Computed values

Formula	Symmetry	Case	Theory	Computed VBM–CBM gap [eV]	lab value
Rb3Ca2PaS6	C2/m	-	hybrid DFT (HSE06)	3.53	-
Rb2CaMgSb2	P-4m2	-	hybrid DFT (HSE06)	1.77	-
YWMnSi2	I-4m2	-	DFT (r2SCAN)	0.00	-
Mo3S3SeTe2	Cm	-	HSE06+D3	1.24	-
La4Se3S3	Pmc2_1	-	hybrid DFT (HSE06)	1.53	-
GeSe2	P41212	-	evGW@r2SCAN	2.55	GeSe2 (amorphous): optical gap 2.25 eV
Cd3W(H2PO3)8·4H2O	P1	-	hybrid DFT (HSE06)	1.21	-
PtZnSi	F-43m	-	DFT (r2SCAN)	0.00	-
Na5VO5	Pbcm	-	hybrid DFT (HSE06)	3.67	-
Y3PdAl3Ge2	P-62m	-	DFT (r2SCAN)	0.00	-
RbBeScSe3	Cmcm	-	hybrid DFT (HSE06)	2.49	-
Ba2AgSbO6	I4/m	+1.2% uniaxial strain along [001]	hybrid DFT (HSE06)	2.14	-